r2SCAN with HSE06 band edges gives interstitial Ti in 4H-SiC (P63mc) (in the growth that favours it most) a formation energy with Fermi level at valence band top (charge +4) of 2.91 eV, a formation energy with Fermi level at valence band top (charge +3) of 3.36 eV, a formation energy with Fermi level at valence band top (charge +2) of 4.22 eV, a formation energy with Fermi level at valence band top (charge +1) of 6.18 eV, a formation energy with Fermi level at valence band top (charge 0) of 9.01 eV and a formation energy with Fermi level at valence band top (charge -1) of 12.16 eV.

r2SCAN with HSE06 band edges gives fluorine at the oxygen position in Ca₃In₂Si₃O₁₂ garnet (optimal growth conditions for forming the defect) a formation energy with Fermi level at valence band top (charge +1) of -2.31 eV and a formation energy with Fermi level at valence band top (charge -1) of 7.92 eV.